Calculated properties

Task: estimate the r²SCAN+U+rVV10 result for CsV(C2O4)2·6H2O [C2/m, no. 12].
Answer: per-atom electron population of the occupied Cs(5p) states 6.0, normalized first moment of the occupied Cs 5p projected density of states about the VBM -6.81 eV, per-atom electron population of the occupied V(3d) states 3.1, normalized first moment of the occupied V 3d projected density of states about the VBM -1.91 eV, per-atom electron population of the occupied H(1s) states 0.4 and normalized first moment of the occupied H 1s projected density of states about the VBM -8.05 eV

Q: What does hybrid DFT (HSE06) give for Ba5TeSe4 [Immm, no. 71]?
A: The theoretical bandgap energy is 2.56 eV.

Task: estimate the hybrid DFT (HSE06) result for TaNbWAg3 [Pm, no. 6] (remark: doubtful: it includes the strain energy of another functional's geometry).
Answer: E_form 0.55 eV atom⁻¹

Q: What does DFT (r2SCAN) give for Sr2Pd3CuAl4 [P-4m2, no. 115]?
A: The interband part of Im ε(ω) at a photon energy of 0.5 eV is 101, the interband part of Im ε(ω) at a photon energy of 0.75 eV is 53, the interband part of Im ε(ω) at a photon energy of 1 eV is 35, the interband part of Im ε(ω) at a photon energy of 1.25 eV is 27, the interband part of Im ε(ω) at a photon energy of 1.5 eV is 17 and the interband part of Im ε(ω) at a photon energy of 2 eV is 12.

Q: What does DFT (r2SCAN) give for Cd(OH)F [P212121]?
A: The per-atom electron population of the occupied Cd(4d) states is 9.9, the normalized first moment of the occupied Cd 4d projected density of states about the VBM is -5.82 eV, the per-atom electron population of the occupied O(2p) states is 5.2, the normalized first moment of the occupied O 2p projected density of states about the VBM is -2.62 eV, the per-atom electron population of the occupied H(1s) states is 0.3 and the normalized first moment of the occupied H 1s projected density of states about the VBM is -5.37 eV.

Q: What does DFT-LDA give for YRh2B2C [I4/mmm] (remark: doubtful: it includes the strain energy of another functional's geometry)?
A: The E_form is -0.63 eV atom⁻¹.

Q: What does hybrid DFT (HSE06) give for C14H8CuN4S2 [C2/c]?
A: The theoretical bandgap energy is 2.96 eV.

Q: What does hybrid DFT (HSE06) give for K3LiPu2S6 [C2/m, no. 12]?
A: The theoretical bandgap energy is 1.65 eV.

Task: estimate the DFT (r2SCAN) result for PdGaCrO6 [P42nm].
Answer: ratio of bulk to shear moduli (K/G) 2.31, longitudinal sound velocity 7.81 km/s, shear sound velocity 4.09 km/s, Debye-averaged speed of sound 4.58 km/s, Debye temperature 634 K and minimum lattice contribution to the thermal conductivity 1.9 W/(m·K)

Q: What does DFT (r2SCAN) give for Ta3Mo3B4 [Amm2]?
A: The elastic tensor component C44 is 235 GPa, the elastic tensor component C55 is 226 GPa and the elastic tensor component C66 is 218 GPa.

Q: What does r²SCAN+U give for BaSrNiWO6 [F-43m, no. 216]?
A: The magnitude of m_s(Ni) with SOC is 1.72 μ_B.

Task: estimate the r²SCAN+U result for the Mn3SiO4F2(210) surface [Pnma, no. 62] (outermost layer Mn, subsurface F (out of OF), O (out of OF) and MnSiO2).
Answer: shift of the outer Mn atoms toward the vacuum, relative to the slab midplane -0.35 Å

Task: estimate the hybrid DFT (HSE06) result for HgZn6Te7 [R3m, no. 160].
Answer: theoretical bandgap energy 1.38 eV

Task: estimate the DFT (r2SCAN) result for MnAs4 [C2/m, no. 12].
Answer: bulk modulus 38 GPa

Q: What does HSE06 + spin-orbit coupling give for Ag2HgGeTeS3 [Cm, no. 8]?
A: The largest principal value of the undoped σ/τ tensor at 600 K is 0.0029 ×10¹⁸ per Ω m s, the largest principal value of the undoped σ/τ tensor at 900 K is 0.070 ×10¹⁸ per Ω m s, the σ/τ (no doping, second principal direction, T = 600 K) is 0.0024 ×10¹⁸ per Ω m s, the σ/τ (no doping, second principal direction, T = 900 K) is 0.056 ×10¹⁸ per Ω m s, the σ_3/τ (undoped, 600 K) is 0.0019 ×10¹⁸ per Ω m s and the σ_3/τ (undoped, 900 K) is 0.045 ×10¹⁸ per Ω m s.

Task: estimate the DFT (r2SCAN) result for PbGaTeO6 [P-31c].
Answer: O 2p PDOS at E_F (states/eV/O atom) 0.21

Q: What does DFT (r2SCAN) give for TiV4Cr [P4/mmm, no. 123]?
A: The zz component of the Ti electric-field-gradient tensor in its principal axis system is -0.11 ×10²¹ V/m², the η_Q(Ti) is 0.00, the magnitude of C_Q(Ti) is 0.659 MHz, the highest NQR transition frequency for Ti is 0.141 MHz, the zz component of the Cr electric-field-gradient tensor in its principal axis system is -2.15 ×10²¹ V/m² and the η_Q(Cr) is 0.00.

Q: What does hybrid DFT (HSE06) give for a N-for-O substitution (3-fold site) in a sheet of MnTeMoO6 (1 out of 24) (remark: not the ground state)?
A: The theoretical occupied-unoccupied gap is 1.273 eV, the total magnetic moment per cell is 19 μ_B and the maximum local spin moment is 4.352 μ_B.

Task: estimate the DFT (r2SCAN) result for Y3Ga4Al4 [Immm].
Answer: CIE 1976 lightness 81, CIE 1976 a* coordinate -1, CIE b* -3 and CIELAB chroma C* 3

Task: estimate the hybrid DFT (HSE06) result for a random alloy of ZrSe2.667S0.333 [P21/m].
Answer: theoretical bandgap energy 1.16 eV

Q: What does DFT (r2SCAN) give for ZrTaAl2 [Pnma, no. 62]?
A: The Zr 4d PDOS at E_F (states/eV/Zr atom) is 0.57, the Ta 5d PDOS at E_F (states/eV/Ta atom) is 0.67 and the Al 3p PDOS at E_F (states/eV/Al atom) is 0.15.

Task: estimate the r²SCAN+rVV10 result for cubic ZrN(100) grown on orthorhombic AlInN2(010) [wurtzite (10-10)].
Answer: shortest distance across the interface 2.10 Å and interface dipole Δ -1.93 eV

Task: estimate the hybrid DFT (HSE06) result for Ca3Ir2As4 [C2/m, no. 12].
Answer: theoretical bandgap energy 0.00 eV

Q: What does r²SCAN+U give for K3MnF6 [P21/c, no. 14]?
A: The cell volume per atom is 16.5 Å^3/atom.

Task: estimate the r²SCAN+rVV10 result for CdAg2SnTe4 [I-42m, no. 121].
Answer: E_form -0.22 eV atom⁻¹

Task: estimate the DFT (r2SCAN) result for Li7Pt2 [P-31m, no. 162].
Answer: theoretical bandgap energy 0.00 eV

Task: estimate the DFT (r2SCAN) result for a-MoNiW (atomic ratio Mo:Ni:W = 46:27:27) (remark: a learned potential made the glass; not converged).
Answer: thermoelectric power (TEP) at 300 K 0.8 μV K⁻¹

Q: What does DFT (r2SCAN) give for epsilon-Zn(OH)2?
A: The m*_DOS (electrons) is 0.43 m_e, the effective density of states for electrons at T = 300 K is 7.2e+18 per cm³, the energy of the next conduction band above the lowest one is 2.37 eV, the effective mass of holes is 3.5 m_e, the valence band DOS mass is 5.2 m_e and the effective density of states in the valence band at 300 K is 2.9e+20 per cm³.

Task: estimate the OFR2 result for MgHf2TiN4 [P4/mmm].
Answer: E_form -1.75 eV atom⁻¹

Task: estimate the DFT (r2SCAN) result for PdPtCuSb [F-43m, no. 216].
Answer: wavelength of the dip in R(λ) 660 nm and reflectance at the dip 38 %

Task: estimate the DFT (r2SCAN) result for Y4Mg5Co2 [P2/m, no. 10].
Answer: elastic tensor component C11 71.0 GPa, elastic tensor component C12 28.4 GPa, elastic tensor component C13 25.6 GPa, elastic tensor component C22 60.1 GPa, elastic tensor component C23 38.2 GPa and elastic tensor component C33 76.5 GPa

Q: What does r²SCAN with HSE06 band edges give for S on Zn's site in HgZnS2 [Cm] (site 2a at 0.49 0 0.48) (remark: further charges may be stable)?
A: The no. of unpaired e⁻ (charge +3) is 1, the no. of unpaired e⁻ (charge +2) is 0.00, the no. of unpaired e⁻ (charge +1) is 1 and the no. of unpaired e⁻ (charge 0) is 0.00.